Simulation summary

Task: estimate the PET-OMAD-S (machine-learned potential) result for Al5Ir in #47 ((010) in-plane biaxial strain of +2.4%).
Answer: wavenumber of the lowest-lying optical phonon at the Brillouin zone centre (negative if imaginary) 108.0 1/cm

Task: estimate the PBEsol result for Ni5Mo in #65 (8 GPa).
Answer: wavenumber of the lowest-lying optical phonon at the Brillouin zone centre (negative if imaginary) 181.7 1/cm